According to r²SCAN, SrCa2La (R-3m) has a volume of the unit cell (hexagonal axes, Z = 3) of 538.9 Å³.
According to PBE, MgTmMnSn2 (P4/nmm) has a volume of the unit cell of 483.2 Å³ and a number of atoms in the cell of 20.
At the HSE06 level, Li5CuS3 (P3m1) shows a volume of the unit cell of 134.2 Å³ and a number of formula units Z of 1.
At the SevenNet-0 (machine-learned potential) level, CdZnGa4O8 (C2/m) shows a volume of the unit cell (28 atoms) of 317.0 Å³.